With r2SCAN+DMFT at 600 K with a fixed double counting, paramagnetic, with an assumed rate for phonons, we obtain for MnFe₃Ge₆ [P4̄c2] (double counting: fixed, bands: r2scan, kelvin: 600) a resistivity at 600 K by DMFT of 444 μΩ cm.